PBE0 gives Si vacancy in Si2N2O [Cmc21] (remark: the host may rearrange around v_Si(-2); v_Si can rearrange into a lower defect) a metastable ε(-/2-) − E_v of 2.82 eV.
DFT-r2SCAN gives ZnIrRuY2 [#44] a nearest-neighbour Ru–Ir distance of 2.55 Å, a nearest-neighbour Ru–Zn distance of 2.62 Å and a nearest-neighbour Y–Ru distance of 2.89 Å.